Calculated properties

MACE-MPA-0 (machine-learned potential) gives Sc2Ru2Al [Immm] a unit-cell volume (10 atoms) of 176.0 Å³.
PET-OMat-S (machine-learned potential) predicts that PdHfO$_3$ [R-3, no. 148] has a volume of the unit cell (hexagonal axes) of 384.8 Å³, a number of atoms in the cell of 30 and a volume per atom of 12.83 Å³.
r2SCAN gives DyIr2Si2 [I4/mmm] a conventional cell volume of 163.2 Å³ and a number of atoms in the cell of 10.
r2SCAN+U predicts that GaAl$_2$CrO$_6$ [Cm, no. 8] has a unit cell volume (Z = 4) of 398.0 Å³.
LDA predicts that NaBiO$_3$ [R3c, no. 161] has a volume of the unit cell (hexagonal axes) of 385.4 Å³, a number of formula units Z of 6 and a volume per atom of 12.85 Å³.
r2SCANh predicts that zircon-type EuVO$_4$ has a volume of the unit cell of 331.4 Å³, a number of atoms in the cell of 24 and a volume per atom of 13.81 Å³.
r2SCAN predicts that Ba$_4$Ir$_3$O$_{10}$ [Cmce, no. 64] has a cell volume (68 atoms) of 1016 Å³.
SevenNet-0 (machine-learned potential) gives BaSnS$_2$ [P2$_1$/c, no. 14] a unit cell volume of 504.0 Å³, a number of formula units Z of 4 and a volume per atom of 31.50 Å³.
r2SCAN predicts that TaRhB [Cmcm] has a conventional cell volume of 146.3 Å³ and a number of atoms in the cell of 12.
HSE06 predicts that Lu$_2$BeB$_2$O$_7$ [P-42$_1$m, no. 113] has a unit cell volume (24 atoms) of 224.2 Å³.
r2SCAN gives MgSn$_5$ [P-6m2, no. 187] a unit cell volume (6 atoms) of 156.9 Å³ and a volume per atom of 26.15 Å³.
r2SCAN gives Sc$_8$Ru$_2$Ga [Imm2, no. 44] a cell volume V of 453.9 Å³, a number of atoms in the cell of 22 and a volume per atom of 20.63 Å³.